Simulation summary

PBEsol run on HgPdZrMg in F-43m finished: calculated density = 9.479 g/cm3, nearest-neighbor distance averaged over all atoms = 2.886 Å, lattice parameter a = 6.665 Å, mean distance d_avg of the 8 nearest atoms from the Hg site = 2.886 Å
r2SCAN+rVV10 run on cubic AuZn(110) on top of monoclinic Al2O3(100) (remark: this method failed a lab check: work of separation) finished: work of interfacial separation = 0.456 J/m²
r²SCAN run on Pb2SSe in I41/amd finished: E_f = -0.67 eV/atom
r2SCAN+U run on Na2AlCrO4 in P2/m finished: Al 3p orbital occupancy per atom = 0.7, centroid of the occupied Al 3p PDOS (E_VBM = 0) = -4.46 eV, Cr 3d orbital occupancy per atom = 4.1, centroid of the occupied Cr 3d PDOS (E_VBM = 0) = -2.00 eV, O 2p orbital occupancy per atom = 5.2, centroid of the occupied O 2p PDOS (E_VBM = 0) = -3.19 eV
r²SCAN run on CaSi7N10 in Pc finished: NLO coefficient d_powder = 0.94 pm/V, largest nonlinear optical coefficient d with fundamental and second harmonic polarised in the same direction = 2.05 pm/V, Miller's delta = 0.039 pm/V
r²SCAN run on Sc4As3S in Cmmm finished: median phonon energy weighted by contribution to the resistivity at 77 K = 22 meV
r²SCAN run on TaGa2SbO8 in Cmmm, at T = 300 K finished: lattice thermal conductivity = 14 W/m-K, isotopically pure lattice thermal conductivity = 14 W/m-K, lattice contribution to the thermal conductivity with 100 nm grains = 9.3 W/m-K, thermal diffusivity α (lattice only) = 5.0 mm²/s, CV = 2.82 MJ/(m³ K), anharmonic phonon line width in % of frequency (heat-capacity-weighted average) = 1.8
r²SCAN run on HfLaO2N in I212121 finished: elastic constant C11 = 387 GPa, elastic constant C12 = 119 GPa, elastic constant C13 = 124 GPa, elastic constant C22 = 319 GPa, elastic constant C23 = 88.5 GPa, elastic constant C33 = 315 GPa
r²SCAN run on FePt3Sb8 in P2/m finished: elastic constant C44 = 44.6 GPa, elastic constant C55 = 81.1 GPa, elastic constant C66 = 70.0 GPa, elastic constant C15 = -1.0 GPa, elastic constant C25 = -4.3 GPa, elastic constant C35 = -0.8 GPa
r²SCAN run on GaAuTiSc in P4mm finished: calculated electronic band gap = 0.00 eV
mBEEF run on WTa4C5, (100)-oriented film, parent-cubic {211} orientation, with a thickness of about 14 Å finished: WF = 4.27 eV
r2SCAN+U run on Np2NCl3 in C2/m finished: Np 6d orbital occupancy per atom = 1.4, centroid of the occupied Np 6d PDOS (E_VBM = 0) = -3.93 eV, Np 5f orbital occupancy per atom = 4.1, centroid of the occupied Np 5f PDOS (E_VBM = 0) = -0.78 eV, N 2p orbital occupancy per atom = 3.9, centroid of the occupied N 2p PDOS (E_VBM = 0) = -2.73 eV
r2SCAN+rVV10 and r2SCAN run on BaPTe3 in P21/c finished: αe = 0.876, conduction-band polaron binding energy = 11 meV, polaron-renormalized electron effective mass = 0.67 m₀, mean polar LO phonon energy = 12 meV
r2SCAN+U run on RhFeSbO6 in P-31c finished: Bader partial charge averaged over Fe sites = 1.99 e, Bader partial charge averaged over Rh sites = 1.63 e, Bader partial charge averaged over Sb sites = 3.03 e, Bader partial charge averaged over O sites = -1.11 e
r²SCAN run on 33R-SiC (01-12), terminated by C over Si, C, Si (out of SiC) and C finished: WF = 5.21 eV; vs observed: SiC (hexagonal (listed as wurtzite), P63mc): work function = 4.4 eV
r²SCAN run on Pt2Nb8Ta3 in P-1 finished: DOS(EF) (with SOC) = 0.77 per eV per atom, cohesive energy with SOC = 6.67 eV/atom